Computed values

When monoclinic KLiRhF5 (C2/c) is calculated with DFT (r2SCAN), the average volume per atom is 14.0 Å^3/atom.
When amorphous Ta54Lu35Al11 oxide is calculated with DFT (r2SCAN) (remark: a learned potential made the glass), the dielectric constant κ (static) is 15.940.
When triclinic AuSCl (P-1) is calculated with optPBE-vdW, the average volume per atom is 25.3 Å^3/atom.
We ran DFT (r2SCAN) on a film of ZrGe2 on InAs(001) and found that its specific interface energy γi is 0.0519 J/m^2.
We ran r²SCAN+rVV10 on monoclinic Cs7Fe4S8 (Cc) and found that its incompressibility is 22 GPa.
We ran DFT (r2SCAN) on cubic Y4AsS3 (Pm-3m) and found that its shear modulus μ is 55.7 GPa, its Young's modulus is 140 GPa, its Poisson's ratio ν is 0.25, its mass density is 4.96 g/cm³, its B is 94.4 GPa and its universal anisotropy factor AU is 1.3.
We ran r²SCAN+U on triclinic Sr2Co3O8 (P-1) and found that its number of electrons in occupied 3d states per Co atom is 6.9, its occupied Co 3d band center relative to the valence band maximum is -3.36 eV, its number of electrons in occupied 2p states per O atom is 5.0 and its occupied O 2p band center relative to the valence band maximum is -2.74 eV.
When cubic ScNi3 (Pm-3m) is calculated with DFT (r2SCAN), the saturation magnetisation μ_0M_s is 0.15 T and the spin polarisation P(EF) is -78 %.
When monoclinic ScTi2Se4 (C2/m) is calculated with DFT (r2SCAN), the second-order elastic constant C46 is 5.0 GPa.
We ran DFT (r2SCAN) on rhombohedral Sc5Zr4TiCo5Ni5As10 (R3m) and found that its total magnetic moment per atom is 0.00 μB/atom.
When rhombohedral TaV2Mo2 (R-3m) is calculated with DFT (r2SCAN) (remark: metallic, and in good metals electrons carry most of the heat), the bulk/shear modulus ratio is 2.94, the P-wave velocity VP is 5.59 km s⁻¹, the transverse sound velocity is 2.70 km s⁻¹, the Debye sound velocity vD is 3.04 km s⁻¹, the Debye temp. is 365 K and the minimum lattice contribution to the thermal conductivity is 1.0 W/(m K).
When monoclinic C12H8Ag2FeN8 (001) (C2/c) (terminated by a half-occupied layer of Ag over CH, from the bulk band edges) is calculated with r²SCAN+rVV10, the surface ionization potential is 5.06 eV.